Within GFN1-xTB (tight binding), Ga4Al2P5As (Pmm2, orthorhombic) is found to have a cell volume V (Z = 1) of 266.8 Å³ and a volume per atom of 22.23 Å³. Within r²SCAN+rVV10, ZrSe2I2 (C2/m) is found to have a unit cell volume of 652.8 Å³ and a number of formula units Z of 4. PbCl2-type thorium(IV) sulfide (Pnma, orthorhombic) was studied in HSEsol, where its volume of the conventional unit cell equals 261.2 Å³ and its number of formula units Z equals 4. PdAuF5 (P-1, triclinic) was studied in r²SCAN, where its unit cell volume equals 105.6 Å³, its number of formula units Z equals 1 and its volume per atom equals 15.09 Å³. Within HSE, SrSnS2 (Cm, monoclinic) is found to have a unit cell volume of 214.9 Å³, a number of formula units Z of 2 and a volume per atom of 26.86 Å³. Co3(PO4)2 (cobalt(II) phosphate) (Cmce, orthorhombic) was studied in HSE, where its volume of the unit cell equals 523.6 Å³ and its number of atoms in the cell equals 52. Within r²SCAN, Zn3(AsO4)2 (zinc orthoarsenate) (P-3, trigonal) is found to have a unit cell volume of 168.2 Å³ and a number of formula units Z of 1. Within r²SCAN, SrGaSn (P63/mmc, hexagonal) is found to have a unit-cell volume of 341.0 Å³ and a number of atoms in the cell of 12. MgCr2O4 (Cmcm) was studied in r²SCAN, where its volume of the unit cell (28 atoms) equals 260.4 Å³. Within PET-OMAD-S (machine-learned potential), Rb5Hg3 (P3m1, trigonal) is found to have a cell volume V of 469.5 Å³ and a number of atoms in the cell of 8. Within r²SCAN, Sr2Ni3Ge5 (Ibam) is found to have a unit cell volume (Z = 4) of 713.2 Å³ and a volume per atom of 17.83 Å³. Within r²SCAN, Nb2MoB2 (P4/mbm, tetragonal) is found to have a unit-cell volume (Z = 2) of 122.2 Å³ and a volume per atom of 12.22 Å³. Within OFR2, HfAu (P4/nmm) is found to have a conventional cell volume of 75.60 Å³ and a number of atoms in the cell of 4. Within vdW-DF3-opt1, NiAuSn (I4/mmm) is found to have a volume of the unit cell of 206.4 Å³ and a number of atoms in the cell of 12. Co3Ni4ZnGa4 (Pmma, orthorhombic) was studied in r²SCAN, where its volume of the unit cell (24 atoms) equals 281.8 Å³. MgCdTe2 (P-4m2, tetragonal) was studied in PET-MAD-S 1.6 (machine-learned potential), where its volume of the conventional unit cell equals 137.6 Å³ and its number of atoms in the cell equals 4.